First-principles data

We ran vdW-DF2 on Ba₂GaO₃Br [P4/nmm, no. 129] (at 9 GPa) and found that its calculated band gap is 2.0 eV. When NaP15 [P-1] is calculated with r2SCAN+rVV10, the Pugh's ratio B/G is 2.00, the longitudinal sound velocity v_L is 4.31 km s⁻¹, the shear sound velocity is 2.36 km s⁻¹, the average sound velocity is 2.63 km s⁻¹, the Debye temperature (Θ_D) is 282 K and the amorphous limit of the lattice thermal conductivity is 0.65 W/(m K). We ran r²SCAN on NiCu₂Al₃ [P4/mmm, no. 123] and found that its N(E) within ~0.2 eV of E_F is 0.195 states/eV per atom. We ran r2SCAN+rVV10 on C₆H₁₂N₂O₇P₂ [P1̄, no. 2] and found that its Pugh's ratio B/G is 2.49, its longitudinal sound velocity v_L is 4.91 km s⁻¹, its shear sound velocity is 2.51 km s⁻¹, its average sound velocity is 2.82 km s⁻¹, its Debye temperature (Θ_D) is 403 K and its amorphous limit of the lattice thermal conductivity is 1.3 W/(m K). We ran r²SCAN on MgInGa₄ [F4̄3m, no. 216] and found that its Drude plasma energy ħΩ_p is 9.42 eV, its root mean square (RMS) electron velocity on the Fermi surface is 12.6 ×10⁵ m/s and its resistivity–mean free path product (ρλ) is 7.34 ×10⁻¹⁶ Ω m². We ran r2SCAN+rVV10 on CmBr₂F [R3m, no. 160] and found that its V_zz(F) is -6.07 ×10²¹ V/m² and its F quadrupolar asymmetry parameter η_Q is 0.00. When NiSn [P6/mmm, no. 191] is calculated with r²SCAN, the calculated band gap is 0.0 eV. When Ti3Ta3Mn6Ge2Si4 [P-62m] (double counting: fixed, bands: r2scan, kelvin: 600) is calculated with r2SCAN+DMFT at 600 K with a fixed double counting, the proportion of states on the magnetic ions at the poorer edge of the DMFT band gap, defined as 0 if the gap is absent or set by a broad band is 0.00 %. When LiSiB [F4̄3m, no. 216] is calculated with the RPA on a second structure type (on r2SCAN's orbitals), the RPA relative energy of the ZrBeSi-type structure is 85 meV/atom and the abs(ΔE_RPA) vs. the ZrBeSi-type phase is 85 meV/atom. We ran HSE on substitutional La on the Ba site in Ba₂MgMoO₆ [Fm3̄m, no. 225] (remark: further charges may be stable) and found that its (+/0) defect level above the top of the valence band is 3.08 eV and its (+/0) defect level below the bottom of the conduction band is 0.38 eV. When Al₂Te₅ [C2/m, no. 12] (at 600 K) is calculated with r2SCAN+rVV10, the percentage ratio of third-order to harmonic forces under classical thermal sampling is 26, the Γ_4ph as a percentage of Γ_total for heat-carrying phonons is 19 and the percentage of lattice thermal conductivity from wave-like tunnelling is 6. We ran PBEsol+DMFT at 600 K with J = 0.4 eV and a fixed double counting, paramagnetic on Heusler Co2FeGe [Fm-3m] (j: 0.4, double counting: fixed, bands: pbesol, kelvin: 600) and found that its E_g (DMFT, paramagnetic) is 0.0 eV, its largest screened local moment along one axis from paramagnetic DMFT is 1.99 μB and its largest equal-time local moment ⟨m_z²⟩^(1/2) from dynamical mean-field theory (DMFT) is 2.33 μB. We ran r2SCAN+D4 on a (010) slab of La₄SbO₄I [Cmmm, no. 65] and found that its surface energy is 0.9 J/m2. When the (001) surface of Nb2O5 [C2] (ending in O over Nb, from the bulk band edges) is calculated with HSE, the E_vac − E_VBM is 9.7 eV. As measured, Nb2O5 (phase not stated) has a surface ionisation energy of 7.79 eV. When NaMn₃Cl₈ [C2/m, no. 12] is calculated with r2SCAN+U+rVV10, the elastic modulus c46 is 1.1 GPa. When Zn8Ga [I4/mmm] is calculated with r²SCAN, the unscreened plasma energy of the conduction electrons is 10.76 eV, the lowest bare plasma energy over all polarisations is 10.69 eV, the lowest bulk plasmon energy is 12.45 eV, the localised surface plasmon Q factor (−ε_1/ε_2) for 633 nm light is 6.2, the total solar absorptance of an opaque surface is 8 % and the visible transmittance T_vis at a film thickness of 10 nm is 23 %. When substitutional Y on the Sr site in Ba₃Sr₂Sb₃ [P6₃/mcm, no. 193] (1 in 12) is calculated with GGA-PBEsol, the N(E) within ~0.4 eV of E_F is 0.550 states/eV per atom. When monoclinic Ba₂BiTaO₆ is calculated with r²SCAN, the low-frequency dielectric constant is 107. We ran r2SCAN with HSE06 band edges on Te on As's site in SrGa2As2 [P2/m] (site 2n at 0.26 0.5 0.53) and found that its (+/0) defect level above the top of the valence band is 0.82 eV and its (+/0) defect level below the bottom of the conduction band is 0.01 eV. We ran r²SCAN on Na₃Ca₂TaS₆ [C2/m, no. 12] and found that its cohesive energy with SOC is 4.41 eV/atom. We ran r²SCAN on a (101̄7) slab of Cu₆Ge [R3̄m, no. 166] and found that its work function is 4.8 eV. We ran GGA-PBEsol on Pt5Zn [P4/mmm] and found that its N(E) within ~0.2 eV of E_F is 1.249 states/eV per atom, its Hill shear modulus is 68.27 GPa, its modulus of elasticity (Hill average) is 188.1 GPa, its elastic modulus C11 is 403.4 GPa, its elastic modulus C12 is 160.2 GPa and its elastic modulus C13 is 218.3 GPa. We ran PBEsol+D3(BJ) on GeCl₂F [I4/mmm, no. 139] (remark: doubtful: it includes the strain energy of another functional's geometry) and found that its E_f is -1.3 eV/atom. We ran HSE on CoAl₂TeO₈ [Cmmm, no. 65] and found that its calculated band gap is 2.0 eV.